First-principles data

We ran DFT-PBEsol on Cs2TeCl4Br2 in I4/mmm and found that its unit cell volume is 595.1 Å³ and its number of formula units Z is 2.
When HgAl4Sb4S in R3m, #160 is calculated with PET-OMat-S (machine-learned potential), the unit-cell volume (hexagonal axes) is 888.7 Å³, the number of formula units Z is 3 and the volume per atom is 29.62 Å³.
We ran PET-OMat-S (machine-learned potential) on GaAl3Sb2As2 in Amm2, #38 and found that its unit cell volume is 428.7 Å³ and its number of formula units Z is 2.
We ran PBE+D3(BJ) on ZrTe5 in Cmcm and found that its unit cell volume is 773.1 Å³ and its number of atoms in the cell is 24.